Calculated properties

* MgHfPd4Zn2 (space group P4/mmm, #123): r²SCAN Hf-5d N(EF) per eV per Hf atom 0.95, Pd-4d N(EF) per eV per Pd atom 0.20, Zn-3d N(EF) per eV per Zn atom 0.008
* Pd(100) deposited on Sr2ZnN2(001), fit 2: r2SCAN+rVV10 with HSE06 band edges (remark: this method failed a lab check: a barrier's change between two metals on one substrate) n-SBH 1.07 eV, p-SBH 0.556 eV